DFT results

ordered Ge₀.₅Si₁.₅C₃ (#8) (at 15 GPa) was studied in HSE06, where its volume equals 9.1 Å³/atom.
hexagonal molybdenum ditelluride (-0.5% uniaxial strain along [11-20]) was studied in PBEsol+DMFT, where its largest lasting moment of a d shell in the paramagnet equals 0.000 μB and its largest instantaneous moment of a d shell equals 1.786 μB.
Within r²SCAN+rVV10 with HSE06 band edges, Ir(111) on Cu2O(111) (cuprite structure) is found to have an electron barrier of 1.19 eV.
ordered YTe₀.₅S₀.₅ (#160) was studied in r²SCAN+rVV10, where its colour CIELAB (L*) equals 71, its colour CIELAB (a*) equals 5, its colour CIELAB (b*) equals 27 and its colour CIELAB (C*) equals 28.
NaF₂ (#71) was studied in r2SCAN, where its energy above hull equals 6 meV/atom, its cohesive energy equals 2.92 eV/atom and its density equals 2.68 g/cm³.
Within r2SCAN, Sc₅NbN₆ (#12) is found to have a mean Bader charge (Sc) of 1.82 e, a mean Bader charge (Nb) of 2.14 e and a mean Bader charge (N) of -1.87 e.
Ga₄AlP₂As₃ (#160) was studied in AK13, where its computed smallest direct gap equals 1.856 eV.
Cs₂VBr₄F₂ (#12) was studied in r²SCAN+U+rVV10, where its electron mass (at 13° from c) equals 13 m_e and its electron mass (at 13° from the normal to the bc plane) equals 29 m_e.